First-principles data

formula	symmetry	case	functional	remark	result	experiment
KAu₂Cd₃	C2/m, monoclinic	-	r²SCAN	-	density 8.15 g/cm³; energy above competing phases 42 meV/atom; cohesive energy 2.05 eV/atom; states at Fermi level 0.37 per eV per atom	-
SrMg₂AsP	Cmme, orthorhombic	superlattice period 2 + 2	HSE06	-	density 3.432 g/cm³; mean distance to the nearest neighbour 2.765 Å; lattice constant a 5.935 Å; lattice constant b 13.31 Å; lattice constant c 11.86 Å; mean distance from P to its 4 nearest neighbours 2.580 Å	-
CePdAs	P6₃/mmc, hexagonal	-	r²SCAN	-	density 8.17 g/cm³	-
non-crystalline S-Sb-Ge-Si (29 at.% Sb, 28 at.% Ge and 6 at.% Si, balance S)	-	-	r2SCAN+rVV10	a learned potential made the glass	density 4.264 g/cm³; Young's modulus 30.957 GPa; mean coordination 2.987; mean bond length 2.493 Å; formation energy -0.142 eV/atom	-
TaVS₄	P2/m, monoclinic	-	r2SCAN+rVV10	-	density 5.10 g/cm³	-
P₂S₇	P1̄, triclinic	-	r2SCAN+rVV10	-	density 2.22 g/cm³; energy above competing phases -11 meV/atom; cohesive energy 3.36 eV/atom	-
a-Co-B-Ta (23 at.% B and 6 at.% Ta, balance Co)	-	-	r²SCAN	a learned potential made the glass	density 9.23 g/cm³	-
NbC8	P6/mmm	-	r²SCAN	-	density 3.72 g/cm³; energy above competing phases 471 meV/atom; cohesive energy 7.15 eV/atom; states at Fermi level 0.19 per eV per atom	-
In₂Ge₃	P3̄, trigonal	nonmagnetic calculation	r²SCAN	-	density 6.01 g/cm³; cohesive energy 3.23 eV/atom; states at Fermi level 0.27 per eV per atom	-
Co₃MnO₈	Cmmm, orthorhombic	-	r²SCAN	-	density 5.73 g/cm³; energy above competing phases 14 meV/atom; cohesive energy 4.63 eV/atom; states at Fermi level 0.17 per eV per atom	-
LiSm2YTe5	C2/c	-	r²SCAN	-	density 5.68 g/cm³; energy above competing phases 0 meV/atom	-
BaCaGeBi	Pmmm, orthorhombic	-	r²SCAN	-	density 6.013 g/cm³; mean distance to the nearest neighbour 3.450 Å; lattice constant a 4.598 Å; lattice constant b 5.144 Å; lattice constant c 5.359 Å; mean distance from the Ge site to its 12 nearest neighbours 3.565 Å	-
Ti₄C	R3̄m, rhombohedral	-	r²SCAN	-	density 4.48 g/cm³	-
Mo4Ir5Ge	P21/m	-	r²SCAN	-	density 15.95 g/cm³; energy above competing phases 79 meV/atom; cohesive energy 6.47 eV/atom; states at Fermi level 0.64 per eV per atom	-
Gd₇Sc₈VO₁₆	R3̄m, rhombohedral	-	r²SCAN	-	density 5.42 g/cm³; energy above competing phases 215 meV/atom; cohesive energy 6.43 eV/atom; states at Fermi level 0.22 per eV per atom	-
Ce₂SbO₂	I4/mmm, tetragonal	-	r²SCAN	-	density 6.92 g/cm³	-
a-Co-B-Hf-Ni (28 at.% B, 10 at.% Hf and 6 at.% Ni, balance Co)	-	-	r²SCAN	a learned potential made the glass	density 9.380 g/cm³; formation energy -0.134 eV/atom	-
hexagonal Fe₃Sn	-	-	r²SCAN	-	density 8.39 g/cm³; energy above competing phases 64 meV/atom; cohesive energy 4.25 eV/atom; states at Fermi level 0.56 per eV per atom	-
BaEr2O4	Pnma	-	HSE06	-	density 8.42 g/cm³; energy above competing phases -13 meV/atom	-
Nb₂PdS₄	C2/m, monoclinic	-	PBEsol	-	density 5.899 g/cm³; mean distance to the nearest neighbour 2.445 Å; lattice constant a 12.79 Å; lattice constant b 3.351 Å; lattice constant c 6.069 Å; β of the conventional cell 114.5 °	-
Pt5Ru2Al7	Cmmm	-	r²SCAN	-	density 11.63 g/cm³; mean distance to the nearest neighbour 2.615 Å; lattice constant a 4.103 Å; lattice constant b 28.77 Å; lattice constant c 3.304 Å; mean distance from the Ru site to its 12 nearest neighbours 2.716 Å	-
(H₃O)Fe₂O(AsF₅)(AsF₆)₃F₂	P2₁/m, monoclinic	-	r2SCAN+U+rVV10	-	density 3.27 g/cm³	-
PtTe	R3̄m, rhombohedral	-	optB86b-vdW	-	density 11.61 g/cm³; energy above competing phases -5 meV/atom; states at Fermi level 0.48 per eV per atom	-
Fe6Al2H	Fm-3m	-	r²SCAN	-	density 6.54 g/cm³; energy above competing phases 5 meV/atom; cohesive energy 4.33 eV/atom; states at Fermi level 0.38 per eV per atom	-
Ta₇Pb₂C₆	P3̄m1, trigonal	-	r²SCAN	-	density 13.63 g/cm³; energy above competing phases 81 meV/atom; cohesive energy 7.67 eV/atom; states at Fermi level 0.29 per eV per atom	-
Ga₂O₃	Immm, orthorhombic	-	r²SCAN	-	density 6.09 g/cm³; energy above competing phases 122 meV/atom; cohesive energy 4.80 eV/atom	Ga2O3 (α, R-3c): density 6.48 g/cm³ (293 K); Ga2O3 (β, monoclinic, C2/m): cohesive energy 4.9031 eV per atom (0 K)
KLa₃Hf₄Sb₂Te₂O₂₄	P3̄, trigonal	-	r²SCAN	-	density 6.37 g/cm³; energy above competing phases 47 meV/atom; cohesive energy 5.93 eV/atom	-
YFe₂Al	R3̄m, rhombohedral	-	r²SCAN	-	density 5.73 g/cm³; energy above competing phases 46 meV/atom; cohesive energy 4.45 eV/atom; states at Fermi level 0.61 per eV per atom	-
Zr9TiIn2	Pmmm	-	r²SCAN	-	density 6.77 g/cm³; energy above competing phases 42 meV/atom; cohesive energy 5.21 eV/atom; states at Fermi level 0.99 per eV per atom	-
NbSeBr3	P2/c	-	r2SCAN+rVV10	-	density 4.83 g/cm³; energy above competing phases -2 meV/atom; cohesive energy 3.77 eV/atom	-
an amorphous solid of 20.0% As, 80.0% Se by atoms	-	-	r2SCAN+rVV10	a learned potential made the glass	density 4.28 g/cm³	-
MgZrCu	P4/nmm, tetragonal	-	r²SCAN	-	density 5.320 g/cm³; mean distance to the nearest neighbour 2.770 Å; lattice constant a 3.204 Å; lattice constant c 10.89 Å; mean distance from the Cu site to its 12 nearest neighbours 2.925 Å	-